First-principles data

Compound  Symmetry  Case  Functional  Initial-state contribution to the binding energy shift [eV]
La₂NiO₄  #139  inner-shell 2p electrons of Ni atoms, reference: NiAl, in space group 221  DFT-r2SCAN  -0.42
La₃Au₃Sb₄  #220  inner-shell 3d electrons of La atoms, reference: fcc lanthanum, in space group 225  DFT-r2SCAN  -0.32
La₃AlS₆  #36  inner-shell 3d electrons of La atoms, reference: fcc lanthanum, in space group 225  DFT-r2SCAN  -1.62